Calculated properties

formula, space group, case, theory, remark, result
Sr₅Ga₆O₁₄, "P2₁/c, monoclinic", "lanthanum at the strontium position, site multiplicity 4, Wyckoff letter e, coordinates 0.41 0.75 0.0", r²SCAN with HSE06 band edges, -, transition level ε(+/0) measured from the VBM 4.72 eV; transition level ε(+/0) measured down from the CBM 0.04 eV; transition level ε(0/-) measured from the VBM 4.75 eV; transition level ε(0/-) measured down from the CBM 0.01 eV
NaBaTbWO₆, "F-43m, cubic", -, DFT (r2SCAN), -, E_form -2.93 eV/atom
Rb₂YGaBr₆, "P2₁/c, monoclinic", -, hybrid DFT (HSE06), -, calculated band gap 3.99 eV
EuCu₃Se₃, "R-3, rhombohedral", -, DFT (r2SCAN), -, magnetisation μ0M 0.51 T; spin polarisation P(EF) 54 %
2H-moly disulfide, -, oxygen–carbon complex (O_S–C_S), hybrid DFT (HSE06), C_S–O_S(-1) has its parts in two layers; shallow levels aren't counted, lowest charge at which the defect is stable -1 e
CrMn₂Pt, "P4/mmm, tetragonal", -, DFT (PBEsol), doubtful, incompressibility 183 GPa
BaSrLiRuO₆, "F-43m, cubic", -, hybrid DFT (HSE06), -, min. optical phonon freq. at Γ (imag. as negative) -28.93 cm-1
Ga2Te2BrCl, Cm, -, r²SCAN+rVV10, -, principal component of the electric field gradient at the bromine site 41.3 ×10²¹ V/m²; asymmetry parameter of the electric field gradient at Br 0.04; magnitude of the Br quadrupole coupling constant 308 MHz; max. NQR freq. (Br) 154 MHz; principal component of the electric field gradient at the chlorine site 18.6 ×10²¹ V/m²; asymmetry parameter of the electric field gradient at Cl 0.00
YRh₂Zn₃, "P6/mmm, hexagonal", -, OFR2, doubtful: it includes the strain energy of another functional's geometry, E_form -0.54 eV/atom
GdGaO3, Pnma, "(010) surface, against: SiC", DFT (r2SCAN), about 0.8 eV less on a face of like energy, surface IE (semilocal DFT) 6.95 eV; semilocal electron affinity χ = E_vac − EC 2.35 eV
AlFeO₃, "R-3c, rhombohedral", -, rigid-ion Morse (force field), -, min. optical phonon freq. at Γ (imag. as negative) -240.2 cm-1
LaMn₄Si₂, "Cmmm, orthorhombic", -, DFT (r2SCAN), -, second-order elastic constant C11 162 GPa; second-order elastic constant C12 52.3 GPa; second-order elastic constant C13 43.6 GPa; second-order elastic constant C22 122 GPa; second-order elastic constant C23 50.6 GPa; second-order elastic constant C33 166 GPa